{"formula": "O0.7143Ta0.2857 glass", "case": "Eu incorporated on the Ta site", "xc": "HSE06", "remark": "this method missed its lab check; a learned potential made the glass", "trap level σ over sites (vertical transition 0 → -1, energies from E_v) [eV]": 0.10, "trap level σ over sites (vertical transition -2 → -3, energies from E_v) [eV]": 0.17, "trap level σ over sites (vertical transition -3 → -2, energies from E_v) [eV]": 0.24}
{"formula": "Si0.4N0.4O0.2 glass", "case": "W incorporated on the Si site", "xc": "HSE06", "remark": "this method missed its lab check in oxides; a learned potential made the glass; often inside a band", "trap level σ over sites (vertical transition +1 → +2, energies from E_v) [eV]": 0.32}
{"formula": "Al0.5N0.5 glass", "case": "Fe incorporated on the Al site", "xc": "HSE06", "remark": "this method missed its lab check in oxides; a learned potential made the glass", "trap level σ over sites (vertical transition +1 → 0, energies from E_v) [eV]": 0.38, "trap level σ over sites (vertical transition 0 → -1, energies from E_v) [eV]": 0.71, "trap level σ over sites (vertical transition -1 → 0, energies from E_v) [eV]": 0.57, "trap level σ over sites (vertical transition -2 → -1, energies from E_v) [eV]": 0.43}
{"formula": "O0.6Al0.4 glass", "case": "Ti incorporated on the Al site", "xc": "HSE06", "remark": "this method missed its lab check; a learned potential made the glass; only 2 of 6 sites gave a value", "trap level σ over sites (vertical transition 0 → -1, energies from E_v) [eV]": 0.22}
{"formula": "Si–N glass (42.9 at.% Si and 57.1 at.% N)", "case": "P incorporated on the N site", "xc": "HSE06", "remark": "this method missed its lab check in oxides; a learned potential made the glass", "trap level σ over sites (vertical transition +1 → 0, energies from E_v) [eV]": 0.57}